Simulation summary

Ga2Y6SeS11 (Cm, no. 8) / r2SCAN / formation energy referenced to the Cmc21 phases of Y3GaS6 and Y3GaSe6 -0.833 meV/atom